Within r2SCAN, H$_{\mathrm{i}}$ diffusion in titanium(IV) carbide (space group Fm-3m, cubic) (rock-salt) is found to have a migration barrier in all three dimensions of 0.58 eV.

Diffusion of oxygen-site fluorine via oxygen vacancies in hafnium(IV) oxide (monoclinic, 1+ charge state) was studied in HSE06 (remark: this method missed its lab check), where its migration energy barrier E$_m$ within the (1 0 0) plane equals 3.15 eV.

Interstitial vanadium diffusion in zinc monosulfide (zinc-blende, 2+ charge state, unpaired electrons: 3) was studied in RPA+ on r2SCAN's orbitals (remark: By the program's test, r2SCAN's top is a crossing of two electronic states, and not a smooth saddle; this method missed its lab check), where its migration energy for three-dimensional diffusion equals 1.66 eV.

Within r2SCAN, Fe migration by the interstitial mechanism in GaAs (zinc-blende, charge +1, unpaired electrons: 3) (remark: The search reached its limit of time before it had tried every likely hop, so a lower path is likelier than usual) is found to have a migration energy for three-dimensional diffusion of 0.39 eV.

Within CCSD(T) embedded in RPA+, Cu migration by the interstitial mechanism in ZrSiO4 (zircon-type, charge +2, unpaired electrons: 1) (remark: this method missed its lab check) is found to have a migration barrier along [0 0 1] of 0.30 eV.

Within HSE06, Au$_{\mathrm{i}}$ diffusion in diindium trioxide (space group Ia-3, cubic) (bixbyite, 3+ charge state) is found to have a migration barrier in all three dimensions of 1.66 eV.

Within RPA+ on HSE06's orbitals, Fe$_{\mathrm{i}}$ diffusion in ordered Hf$_{0.5}$Zr$_{0.5}$O$_2$ (ordered ferroelectric, neutral charge state, unpaired electrons: 2) (remark: this method missed its lab check) is found to have a migration barrier along [1 0 0] of 1.71 eV.

Diffusion of aluminum-site zinc via aluminum vacancies in aluminum(III) oxide (space group C2/m, monoclinic) (θ-phase, 4- charge state) was studied in HSE06 (remark: The guest and the vacancy have formal charges of one sign, so they may repel, and be kept together only by the definition), where its migration barrier along [0 1 0] equals 2.22 eV and its highest transition-state energy among solute hops equals 1.76 eV.

Within HSE06, Zn$_{\mathrm{i}}$ diffusion in zirconium(IV) oxide (monoclinic, 2+ charge state) (remark: this method missed its lab check) is found to have a migration energy barrier E$_m$ within the (1 0 0) plane of 2.07 eV.

Within r2SCAN, Ti$_{\mathrm{i}}$ diffusion in red copper oxide (space group Pn-3m, cubic) (cuprite, 2+ charge state) (remark: At the lowest form or the saddle a carrier is only weakly bound, and spreads over much of the supercell; The lowest form's or the saddle's largest moves, in the smaller cell and then in HSE06, add up to over 0.8 Å, so HSE06's value is less sure; At the highest saddle the closed shell isn't the lowest electronic state) is found to have a migration barrier in all three dimensions of 0.69 eV.

Zn migration by the vacancy mechanism in W (space group Im-3m) (bcc, on W's site, paired with a vacancy of W) was studied in r2SCAN, where its migration barrier in all three dimensions equals 2.07 eV, its highest transition-state energy among solute hops equals 0.38 eV, its diffusion activation energy Q equals 5.45 eV, its monovacancy formation energy equals 3.67 eV and its solute-vacancy binding energy (positive when binding is favorable) equals 0.30 eV.

Au$_{\mathrm{i}}$ diffusion in germanium(IV) oxide (space group P4$_2$/mnm, tetragonal) (rutile, 3+ charge state) was studied in HSE06, where its migration barrier along [0 0 1] equals 0.81 eV.

Within r2SCAN, Br$_{\mathrm{i}}$ diffusion in aluminium nitride (wurtzite, 1+ charge state) (remark: In r2SCAN another form that isn't compact lies up to 0.2 eV below the one that the barrier counts from; this method missed its lab check) is found to have a migration energy for three-dimensional diffusion of 1.67 eV.

Within RPA+ on HSE06's orbitals, Sn$_{\mathrm{i}}$ diffusion in aluminium arsenide (zinc-blende, neutral charge state) is found to have a migration energy for three-dimensional diffusion of 0.79 eV.

Within r2SCAN, diffusion of carbon-site nitrogen via carbon vacancies in carbon (space group Fd-3m, cubic) (diamond-cubic, neutral charge state, unpaired electrons: 1) is found to have a migration barrier in all three dimensions of 5.64 eV and a highest transition-state energy among solute hops of 4.53 eV.

V$_{\mathrm{Zn}}$ migration in ordered ZnTe$_{0.125}$Se$_{0.875}$ (space group F-43m, cubic) (ion charge: 2, path: the easiest) was studied in r2SCAN on a learned potential's paths, where its migration barrier equals 1.22 eV.

B migration by the interstitial mechanism in AlB2-type VB2 (space group P6/mmm) (path: the easiest) was studied in r2SCAN on a learned potential's paths, where its migration barrier equals 0.16 eV.

B$_{\mathrm{i}}$ diffusion in trisilicon tetranitride (space group P6$_3$/m, hexagonal) (β-phase, 1+ charge state) was studied in r2SCAN, where its migration barrier along [0 0 1] equals 0.93 eV and its activation barrier for 3D migration (upper bound) equals 2.05 eV.

Within r2SCAN+rVV10 on a learned potential's paths, Sb$_{\mathrm{i}}$ diffusion in gray antimony (Sb) (path: the easiest) is found to have a migration barrier of 0.14 eV.

Hf$_{\mathrm{i}}$ diffusion in zinc monoselenide (zinc-blende, 4+ charge state) was studied in RPA+ on r2SCAN's orbitals (remark: In r2SCAN a form with the displaced host atom further from the guest, or the host further rearranged, lies up to 0.1 eV below the lowest compact form; this method missed its lab check), where its migration energy for three-dimensional diffusion equals 0.94 eV.

Zn migration by the interstitial mechanism in SiO2 (α-quartz, charge +2) was studied in HSE06 (remark: this method missed its lab check), where its migration barrier along [0 0 1] equals 0.11 eV.

Within r2SCAN on a learned potential's paths, Cu migration by the interstitial mechanism in MnCu3 (space group Pm-3m) (path: the easiest) is found to have a migration barrier of 0.08 eV.

Diffusion of gallium-site aluminum via gallium vacancies in gallium monophosphide (space group F-43m, cubic) (zinc-blende, 3- charge state) was studied in HSE06, where its migration barrier in all three dimensions equals 2.09 eV and its highest transition-state energy among solute hops equals 1.88 eV.

Cr$_{\mathrm{i}}$ diffusion in magnesium monoxide (space group Fm-3m, cubic) (rock-salt, 1+ charge state, unpaired electrons: 5) was studied in r2SCAN, where its migration barrier in all three dimensions equals 0.43 eV.

Within HSE06, K$_{\mathrm{i}}$ diffusion in gallium sesquioxide (space group C2/m, monoclinic) (β-phase, 1+ charge state) is found to have a migration barrier along [0 1 0] of 0.42 eV.

Within RPA+ on HSE06's orbitals, V$_{\mathrm{H}}$ migration in sodium hydride (rock-salt, 1+ charge state) is found to have a migration energy for a nearest-neighbour jump of 3.39 Å of 0.50 eV.

Within r2SCAN+rVV10 on a learned potential's paths, V$_{\mathrm{Se}}$ migration in sudovikovite (platinum(IV) selenide) (path: the easiest) is found to have a migration barrier of 2.00 eV.

Within CCSD(T) embedded in RPA+, N migration by the vacancy mechanism in Si (diamond-cubic, on Si's site, paired with a vacancy of Si, charge -1, unpaired electrons: 2) (remark: The program warned of gap_may_close and lost_moment; The region's orbitals weren't clearly set apart from the rest in both structures, so the two regions may not be alike; The program warned of embedding_orbital_count_uncertain, gap_may_close and lost_moment; this method missed its lab check) is found to have a migration energy for three-dimensional diffusion of 3.23 eV.

Diffusion of indium-site magnesium via indium vacancies in indium monophosphide (zinc-blende, 4- charge state) was studied in HSE06 (remark: The guest and the vacancy have formal charges of one sign, so they may repel, and be kept together only by the definition; In r2SCAN a form with the empty site further from the guest, or the host further rearranged, lies up to 0.2 eV below the lowest compact form; this method missed its lab check), where its migration energy for three-dimensional diffusion equals 1.70 eV.